DFT results

| Formula | Space group | Case | Theory | OH adsorption energy from a machine learning potential (structure relaxed with that potential, not DFT) [eV] |
|---|---|---|---|---|
| EuTiO3 | I4/mcm | (100) surface | learned potential, on a structure that it relaxed and DFT didn't | -1.02 |